DFT results

Within MACE-MPA-0+D3(BJ) (machine-learned potential), Y2PdZnO6 (yttrium palladium zinc oxide) (R-3) (remark: without LO-TO splitting) is found to have a highest zone-center phonon frequency of 601 cm-1.

Within DFT-r2SCAN, MnPd4Sn intermetallic (C2/m) is found to have a states at the Fermi level of 0.34 per eV per atom.

Within r²SCAN with HSE06 band edges, an oxygen-site vacancy in cuspidine-type Pr4Ga2O9 (on the 4e position, fractional coordinates 0.42, 0.0, 0.11) (remark: further charges may be stable) is found to have a unpaired electrons (charge +2) of 0.00, a unpaired electrons (charge +1) of 1 and a unpaired electrons (charge 0) of 0.00.

Be2SiC2 (P-4m2) was studied in DFT-r2SCAN, where its calculated least direct gap equals 0.73 eV.